Calculated properties

monoclinic BaAl2 (C2/m) by r2SCAN -> plasma energy ħω_p 3.17 eV, √⟨v_F²⟩ 4.90 ×10⁵ m/s, resistivity–mean free path product (ρλ) 25.3 ×10⁻¹⁶ Ω m², ħω_p,min 2.36 eV, largest principal plasma frequency 3.93 eV, ρ_0λ along the best axis 17.8 ×10⁻¹⁶ Ω m²
Hf2InAl (P4/mmm) by r2SCAN -> plasma energy ħω_p 5.26 eV, √⟨v_F²⟩ 5.98 ×10⁵ m/s, resistivity–mean free path product (ρλ) 10.9 ×10⁻¹⁶ Ω m², ħω_p,min 4.73 eV, largest principal plasma frequency 5.51 eV, ρ_0λ along the best axis 10.0 ×10⁻¹⁶ Ω m²
DyPt8P2 (C2/m) by r2SCAN -> plasma energy ħω_p 3.61 eV, √⟨v_F²⟩ 4.44 ×10⁵ m/s, resistivity–mean free path product (ρλ) 18.8 ×10⁻¹⁶ Ω m², ħω_p,min 3.11 eV, largest principal plasma frequency 3.94 eV, ρ_0λ along the best axis 16.7 ×10⁻¹⁶ Ω m²
PtGeTe (Pmn21) by r2SCAN -> plasma energy ħω_p 2.14 eV, √⟨v_F²⟩ 5.80 ×10⁵ m/s, resistivity–mean free path product (ρλ) 65.6 ×10⁻¹⁶ Ω m², ħω_p,min 1.78 eV, largest principal plasma frequency 2.48 eV, ρ_0λ along the best axis 49.6 ×10⁻¹⁶ Ω m²
orthorhombic ZrV3C (Pnma) by r2SCAN -> plasma energy ħω_p 2.99 eV, √⟨v_F²⟩ 2.28 ×10⁵ m/s, resistivity–mean free path product (ρλ) 13.6 ×10⁻¹⁶ Ω m², ħω_p,min 1.95 eV, largest principal plasma frequency 3.96 eV, ρ_0λ along the best axis 7.97 ×10⁻¹⁶ Ω m²
orthorhombic Mo2Ni6P3 (Pmmn) by r2SCAN -> plasma energy ħω_p 2.03 eV, √⟨v_F²⟩ 1.64 ×10⁵ m/s, resistivity–mean free path product (ρλ) 22.1 ×10⁻¹⁶ Ω m², ħω_p,min 1.84 eV, largest principal plasma frequency 2.30 eV, ρ_0λ along the best axis 17.0 ×10⁻¹⁶ Ω m²
tetragonal LiVPt6 (P4/mmm) by r2SCAN -> plasma energy ħω_p 4.38 eV, √⟨v_F²⟩ 3.53 ×10⁵ m/s, resistivity–mean free path product (ρλ) 9.86 ×10⁻¹⁶ Ω m², ħω_p,min 3.57 eV, largest principal plasma frequency 4.73 eV, ρ_0λ along the best axis 8.51 ×10⁻¹⁶ Ω m²
hexagonal Mn6GaGe (P-6m2) by r2SCAN -> plasma energy ħω_p 2.98 eV, √⟨v_F²⟩ 2.75 ×10⁵ m/s, resistivity–mean free path product (ρλ) 16.1 ×10⁻¹⁶ Ω m², ħω_p,min 2.69 eV, largest principal plasma frequency 3.11 eV, ρ_0λ along the best axis 14.8 ×10⁻¹⁶ Ω m²